DFT results

PBEsol predicts that ordered Cd0.75Mg0.25S0.75Te0.25 (R3m) has a hole mass (harmonic mean over directions) of 0.323 m_e, a shear modulus (Hill average) of 15.96 GPa, a Young's modulus (Hill average) of 43.55 GPa, an elastic constant C11 of 79.02 GPa and an elastic constant C12 of 42.50 GPa.
PBEsol predicts that RbBrCl2 (R-3m) (under biaxial strain of -2% in the (0001) plane) has a hole mass (harmonic mean over directions) of 1.678 m_e, an energy relative to the unstrained cell of 3.743 meV/atom and a mean in-plane stress, positive in tension of -0.746 GPa.
PBEsol+D3(BJ) gives ordered Mg0.25Zn0.25Cd0.5Te0.75Se0.25 (Cm) a hole mass (harmonic mean over directions) of 0.215 m_e.
WC predicts that InGaS3 (P61) (-4.5% axial strain along [0001] at fixed cross-section) has a hole mass (harmonic mean over directions) of 1.491 m_e.
r2SCAN predicts that Y5AgSe8 (I-4) has a hole mass (harmonic mean over directions) of 1.456 m_e.
r2SCAN predicts that MgMnTeO6 (P312) (P = 4 GPa) (remark: not the ground state) has a hole mass (harmonic mean over directions) of 2.703 m_e and a largest spin moment on one atom of 2.778 μB.
SCAN gives CaHfIrAl (F-43m) (remark: doubtful) a hole mass (harmonic mean over directions) of 0.627 m_e.
rev-vdW-DF2 predicts that PtS2 (P63mc) has a hole mass (harmonic mean over directions) of 1.436 m_e, a shear modulus (Hill average) of 29.40 GPa, a Young's modulus (Hill average) of 73.86 GPa, an elastic constant C11 of 174.1 GPa and an elastic constant C12 of 62.53 GPa.
PBEsol predicts that ordered Ba1.5Sr0.5GeTe4 (Pm) (remark: doubtful: the gap is so narrow that the bands may be inverted) has a hole mass (harmonic mean over directions) of 0.234 m_e.
r2SCAN predicts that Rb2CdBr4 (I4/mmm) (remark: doubtful) has a hole mass (harmonic mean over directions) of 1.099 m_e.
HSE06 gives HfSiO4 (I41/amd) (+1% [001] uniaxial strain) (remark: doubtful: two programs disagree under PBEsol) a hole mass (harmonic mean over directions) of 2.153 m_e.
HSEsol gives C18H16S2 (P21/c) (P = 3 GPa) (remark: doubtful) a hole mass (harmonic mean over directions) of 2.585 m_e.
TASK gives PbIBr2 (C2/m) a hole mass (harmonic mean over directions) of 3.740 m_e.
r²SCAN+D3(BJ) gives C3H5N9 (P-1) (remark: doubtful) a hole mass (harmonic mean over directions) of 5.416 m_e.
r2SCAN gives Li3VO4 (P2/c) (-2% [010] uniaxial strain) a hole mass (harmonic mean over directions) of 1.466 m_e, an energy relative to the unstrained cell of 2.178 meV/atom and a uniaxial stress, positive in tension of -3.794 GPa.
PBEsol gives LiZnAs (P63/mmc) a hole mass (harmonic mean over directions) of 0.157 m_e, a shear modulus (Hill average) of 22.77 GPa, a Young's modulus (Hill average) of 58.46 GPa, an elastic constant C11 of 142.2 GPa and an elastic constant C12 of 76.08 GPa.